DFT results

Q: What does DFT (PBEsol) give for ScRhNi2 in P4/mmm, no. 123?
A: The magnetic moment is 0.2 μB/atom.